DFT (r2SCAN) gives La2Ni3AgAs4 [P-4m2] a volume of 18.1 Å³ per atom.
r²SCAN+rVV10 predicts that KNaSrHgSbAs [Pmc21] has a volume of 28.6 Å³ per atom.
HSE06+D3 gives SeTe2 [P1] (-0.5% isotropic strain within the (001) plane) a volume of 32.2 Å³ per atom.
N12 gives In7P2As4Sb [R3m] (P = 6 GPa) a volume of 25.7 Å³ per atom.